Computed values

Task: estimate the r²SCAN result for SbP5O14 (Pnma).
Answer: V_zz at the Sb nucleus 5.10 ×10²¹ V/m², quadrupole asymmetry parameter for antimony 0.29, abs(C_Q) for Sb 67.0 MHz and highest NQR transition frequency for Sb 19.8 MHz

Q: What does r²SCAN give for EuSi2O2N2 (P1)?
A: The elastic tensor component C44 is 38.2 GPa, the elastic tensor component C55 is 98.3 GPa, the elastic tensor component C66 is 63.5 GPa, the elastic tensor component C14 is 1.3 GPa, the elastic tensor component C15 is -25.1 GPa and the elastic tensor component C16 is 4.7 GPa.